DFT results

[r2SCAN meta-GGA] ZnPtO2 (P3m1): cell volume V = 991.2 Å³, number of formula units Z = 20
[r2SCAN meta-GGA] B4 Dy1 Mo1 (#55): unit cell volume = 253.1 Å³, number of formula units Z = 4, volume per atom = 10.55 Å³
[DFT (PBEsol)] Co3 Ge1 (#221): unit cell volume (4 atoms) = 43.36 Å³
[r2SCAN+rVV10] Na3 Sb2 Sn1 (#65): unit cell volume (Z = 2) = 303.0 Å³
[DFT (PBEsol)] N2 Ta1 V1 (#174): unit cell volume (Z = 3) = 122.2 Å³
[rVV10] CoSn-type RhPb: conventional cell volume (Z = 3) = 133.6 Å³
[r2SCAN+D4] Ge1 La1 Se4 (#11): volume of the conventional unit cell = 295.8 Å³, number of formula units Z = 2
[r2SCAN+rVV10] Cs1 F5 O1 Ti1 Zn1 (#74): volume of the unit cell = 546.5 Å³, number of atoms in the cell = 36, volume per atom = 15.18 Å³
[DFT-LDA] B2 Ge1 Mg1 O6 (#148): unit cell volume (hexagonal axes) = 254.0 Å³, number of atoms in the cell = 30
[r2SCAN meta-GGA] Ge3 Nd2 O9 (#2): cell volume (28 atoms) = 339.9 Å³
[r2SCAN meta-GGA] Co1 Ge1 Rh1 (#62): cell volume V (12 atoms) = 155.5 Å³
[rev-vdW-DF2] CsSnF3 (cesium tin fluoride) (#148): volume of the conventional unit cell (hexagonal axes) = 801.3 Å³, number of atoms in the cell = 30, volume per atom = 26.71 Å³
[r2SCAN+rVV10] greenockite (cadmium sulfide): unit-cell volume (Z = 2) = 100.1 Å³
[DFT (PBEsol)] O6 Pb1 Sr1 Ti2 (#107): conventional cell volume (Z = 2) = 241.8 Å³
[optPBE-vdW] Cd1 F6 Na1 Rb1 (#149): unit cell volume (Z = 1) = 174.8 Å³
[r2SCAN meta-GGA] ordered Cd0.8Zn0.2Se (#119): unit cell volume = 550.7 Å³, number of atoms in the cell = 20, volume per atom = 27.54 Å³